Simulation summary

crystal  functional  remark  result  measured
Au(001)/LiF(001) stack  r²SCAN+rVV10 with HSE06 band edges  -  Schottky barrier height for electrons 7.01 eV  -
Fm-3m Ag(111) on R-3m RbNdSe2(0001)  r²SCAN+rVV10 with HSE06 band edges  this method failed a lab check: a barrier's change between two metals on one substrate; 4f levels left out  Schottky barrier height for electrons 2.44 eV; Schottky barrier height for holes 0.0708 eV  -
Tl(0001)/baddeleyite-type ZrO2(111) stack  r²SCAN+rVV10 with HSE06 band edges  -  Schottky barrier height for electrons 0.89 eV  -
TiAl(101) on MgO(110) (rock salt structure)  r²SCAN+rVV10 with HSE06 band edges  -  Schottky barrier height for electrons 2.15 eV  -
MoSSe monolayer (Se side down)/Ru(11-20)  r²SCAN+rVV10 with HSE06 band edges  this method failed a lab check: a barrier's change between two contacts, against spectra  Schottky barrier height for electrons 1.039 eV; Schottky barrier height for holes 0.908 eV  -
Ga(010)/diamond-type C(111) stack  r²SCAN+rVV10 with HSE06 band edges  -  Schottky barrier height for electrons 3.77 eV  -
P-3m1 PtSe2(0001) on P-4m2 AlInAs2(100) [zincblende (110)]  r²SCAN+rVV10 with HSE06 band edges  this method failed a lab check: a barrier's change between two metals on one substrate  Schottky barrier height for electrons 0.850 eV; Schottky barrier height for holes 0.548 eV  -
a-Ga0.5Zr0.5O1.5N0.17/GaN interface  r²SCAN with hybrid band edges  a learned potential made the glass; this method failed a lab check: barrier for electrons  conduction band offset (Ga0.5Zr0.5O1.5N0.17 relative to GaN) 1.41 eV  -
InSe monolayer/Al(111)  r²SCAN+rVV10 with HSE06 band edges  this method failed a lab check: a barrier's change between two contacts, against spectra  Schottky barrier height for electrons 0.203 eV; Schottky barrier height for holes 2.21 eV  -
Cu(111) (Fm-3m)/Ag3PS4(100) (Pmn21) contact, coincidence cell 2  r²SCAN+rVV10 with HSE06 band edges  this method failed a lab check: a barrier's change between two metals on one substrate  Schottky barrier height for electrons 0.714 eV; Schottky barrier height for holes 1.58 eV  -
Fe2As–ZnO(0001) interface  r²SCAN with HSE06 band edges  this method failed its lab check  Schottky barrier height for electrons -0.37 eV; Schottky barrier height for holes 2.87 eV  -
Ni2Si on Si(111), with segregated In  r²SCAN with HSE06 band edges  this method failed its lab check  Schottky barrier height for electrons 0.32 eV; Schottky barrier height for holes 0.80 eV  -
Ir(001)/CeO2(111) stack  r²SCAN+rVV10 with HSE06 band edges  -  Schottky barrier height for electrons 0.92 eV  -
P21/m MoTe2(001) on P63mc CdS(10-10)  r²SCAN+rVV10 with HSE06 band edges  this method failed a lab check: a barrier's change between two metals on one substrate  Schottky barrier height for electrons 0.49 eV; Schottky barrier height for holes 1.70 eV  the interface of MoTe2 with CdS: valence band offset = 0.9 eV (MoTe2's edge is the higher, CdS(0001) film on MoTe2(0001), photoemission)
W–ZnS(110) interface  r²SCAN with HSE06 band edges  this method failed a lab check: a barrier's change between two contacts on one III–V crystal; this method failed a lab check: a barrier's change between two nitrides or other such compounds on Si or Ge  Schottky barrier height for electrons 1.46 eV; Schottky barrier height for holes 1.90 eV  -
HgIn(11-20) (R-3m)/KO(010) (Cmce) contact  r²SCAN+rVV10 with HSE06 band edges  this method failed a lab check: a barrier's change between two metals on one substrate  Schottky barrier height for electrons 2.32 eV; Schottky barrier height for holes 1.92 eV  -